| formula | symmetry | system | method | remark | result |
|---|---|---|---|---|---|
| orthorhombic tantalum(V) nitride | - | Si_Ta center, 8f site at (0, 0.13, 0.56), in equilibrium with the host's decomposition products | r2SCAN with HSE06 band edges | further charges may be stable | charge-state +1 formation energy (EF at the VB maximum) 2.39 eV; charge-state -1 formation energy (EF at the VB maximum) 3.94 eV |
| NZP-type CdZr₄(PO₄)₆ | - | evaluated at temperature T = 300 K | DFT-r2SCAN | - | median vg (heat carriers) 2.6 km/s; median phonon scattering time for heat-carrying modes 2.6 ps |
| Cu₂(PO₄)F(0 0 1) slab | C2/c, monoclinic | outermost layer half a layer of Cu, subsurface OF, 2 O, Cu, O, P, P, O, Cu, 2 O, OF and 2 Cu | DFT-r2SCAN | - | shift of the outer Cu atoms toward the vacuum, relative to the slab midplane -0.63 Å |
| intermetallic La₃CoSn₃ | C2/m, monoclinic | - | DFT-r2SCAN | - | electric field gradient Vzz at Co -2.80 ×10²¹ V/m²; cobalt electric field gradient (EFG) asymmetry parameter 0.90; Co NQCC (absolute value) 28.5 MHz; max. NQR freq. (Co) 5.56 MHz |